According to r²SCAN+rVV10, the (11-20) surface of Ni2HfSb (space group P63/mmc) (no spin) has a surface energy of 2.0 J/m2.
At the r2SCAN level, the (100) facet of FeN (iron mononitride) (space group P42/mnm) shows a surface energy of 1.3 J/m2.
At the r2SCAN level, the (01-12) surface of SrGa3(BO3)4 (space group R32) (ending in GaB over 2 O) shows a surface energy of 0.8 J/m2.
At the r2SCAN level, the (010) facet of BaIrO3 (barium iridium trioxide) (space group C2/c) (terminated by half a layer of Ba2Ir2, with O beneath) shows a surface energy of 0.8 J/m2.
At the SOGGA level, a double perovskite Ca2FeOsO6(010) slab (t_film = 11.0 Å) (remark: doubtful: it includes the strain energy of another functional's geometry) shows a surface energy of 1.3 J/m2.
According to r2SCAN, a TmNb3MoS8(0001) slab (space group P63/mmc) has a surface energy of 0.8 J/m2.
At the r2SCAN level, a Ta6O(10-1) slab (space group C2/c) shows a surface energy of 2.5 J/m2.
According to r2SCAN, a Tl2Au4S3(101) slab (space group Pmmn) has a surface energy of 0.3 J/m2.
According to r²SCAN+rVV10, the (110) surface of PrAs (space group Fm-3m) (ending in half a plane of PrAs over PrAs) has a surface energy of 1.2 J/m2.
At the r2SCAN level, a Cu2SnTeS2(100) slab (space group Imm2) shows a surface energy of 0.3 J/m2.
According to r²SCAN+SOC, a Pd8Al2Sb(100) slab (space group C2/m) (t_film = 13.2 Å) (remark: doubtful: it includes the strain energy of another functional's geometry) has a surface energy of 1.6 J/m2.
At the PBEsol level, an InGa4NAs4(010) slab (space group Cm) (t_film = 3.9 Å) shows a surface energy of 0.4 J/m2.
At the r²SCAN+rVV10 level, an ordered Hg0.5Zn0.5Te0.5Se0.5(02-21) slab (space group R3m) shows a surface energy of 0.5 J/m2.
According to PET-OMat-S (machine-learned potential), a TaNi2Al3(110) slab (space group P4/mmm) (t_film = 8.1 Å) has a surface energy of 1.8 J/m2.
According to r²SCAN+rVV10, a Sb5Se5S2(201) slab (space group C2/m) has a surface energy of 0.2 J/m2.
At the r²SCAN+rVV10 level, the (10-11) surface of YBiZrO5 (space group R3m) (remark: may be polar) shows a surface energy of 1.0 J/m2.
At the r²SCAN+rVV10 level, a Ti4CN2(001) slab (space group Cmcm) shows a surface energy of 2.4 J/m2.
At the r2SCAN level, a Mg3Se2S(13-3) slab (space group Cc) shows a surface energy of 0.6 J/m2.
According to r²SCAN+rVV10, the (110) facet of VSbO4 (vanadium antimonate) (space group Pbcn) has a surface energy of 0.3 J/m2.
According to PET-MAD-S 1.6 (machine-learned potential), the (100) surface of BaAg2InSe4 (space group I-42m) (7.2 Å film) has a surface energy of 0.4 J/m2.
According to r2SCAN, a FeNi3(112) slab (space group I4/mmm) has a surface energy of 2.2 J/m2.
At the r2SCAN level, a ScW3B4(001) slab (space group Amm2) shows a surface energy of 3.2 J/m2.
At the r²SCAN+rVV10 level, a Rb2CuBr5(101) slab (space group I4mm) (remark: may be polar) shows a surface energy of 0.2 J/m2.
According to r²SCAN+rVV10, the (10-10) surface of Co2SbTe (space group P-6m2) has a surface energy of 1.0 J/m2.